DFT results

When Ag2W2O7 in P-1, triclinic is calculated with r2SCAN meta-GGA, the shortest W–O distance is 1.71 angstrom and the shortest Ag–O distance is 2.20 angstrom.

When LiTlCdSe3 in Cm, monoclinic is calculated with r²SCAN+rVV10, the shortest Li–Se distance is 2.48 angstrom, the shortest Cd–Se distance is 2.61 angstrom and the shortest Tl–Se distance is 2.61 angstrom.

We ran r²SCAN+rVV10 on Tl6CdI2Br6 in Fm-3m and found that its shortest Cd–Br distance is 2.82 angstrom and its shortest Tl–I distance is 3.34 angstrom.

When Sc2Ir3Al9 in Cmcm, orthorhombic is calculated with r2SCAN meta-GGA, the shortest Ir–Al distance is 2.50 angstrom and the shortest Sc–Al distance is 2.97 angstrom.

We ran r2SCAN meta-GGA on TaSeS2 in Pnma, orthorhombic and found that its shortest Ta–S distance is 2.48 angstrom and its shortest Ta–Se distance is 2.60 angstrom.

We ran r2SCAN meta-GGA on CaMg3Zn in P21/m and found that its shortest Mg–Zn distance is 2.79 angstrom and its shortest Ca–Zn distance is 3.08 angstrom.

When ScRhAu2 in I4/mmm, tetragonal is calculated with r2SCAN meta-GGA, the d_NN(Au–Au) is 2.77 angstrom and the shortest Sc–Rh distance is 2.77 angstrom.

We ran r2SCAN meta-GGA on YbC6 in P63/mmc, hexagonal and found that its d_NN(C–C) is 1.44 angstrom and its shortest Yb–C distance is 2.63 angstrom.

We ran r2SCAN meta-GGA on Ca2AuN in Cmcm and found that its shortest Ca–N distance is 2.39 angstrom and its d_NN(Au–Au) is 2.86 angstrom.

We ran r²SCAN+rVV10 on C20H16N4O16Pr2 in P-1 and found that its shortest H–O distance is 0.96 angstrom, its shortest N–H distance is 1.03 angstrom, its shortest H–C distance is 1.08 angstrom, its shortest C–O distance is 1.25 angstrom, its shortest N–C distance is 1.32 angstrom and its d_NN(C–C) is 1.39 angstrom.

We ran r2SCAN meta-GGA on BiScV2O8 in P-3m1, trigonal and found that its shortest V–O distance is 1.62 angstrom, its shortest Sc–O distance is 2.10 angstrom and its shortest Bi–O distance is 2.42 angstrom.

When Ti3Mn2Pd in P4/mmm is calculated with r2SCAN meta-GGA, the shortest Ti–Mn distance is 2.51 angstrom and the shortest Ti–Pd distance is 2.74 angstrom.